Formula	Symmetry	Theory	Remark	Result
TmPdSn	Pnma, No. 62	r2SCAN	4f levels left out	E<sub>hull</sub> 15 meV atom⁻¹; density of states at the Fermi energy 0.39 per eV per atom; bare linear specific-heat coefficient γ<sub>b</sub> 2.73 mJ/(mol K²); density ρ 10.23 g/cm^3; formation energy E<sub>f</sub> calculated with spin–orbit coupling (SOC) -0.958 eV per atom
Ti<sub>2</sub>IrGa	F-43m, No. 216	r2SCAN	-	E<sub>hull</sub> 38 meV atom⁻¹; cohesive energy of the solid 5.55 eV per atom; density of states at the Fermi energy 0.47 per eV per atom; bare linear specific-heat coefficient γ<sub>b</sub> 4.44 mJ/(mol K²); density ρ 9.93 g/cm^3; formation energy E<sub>f</sub> calculated with spin–orbit coupling (SOC) -0.712 eV per atom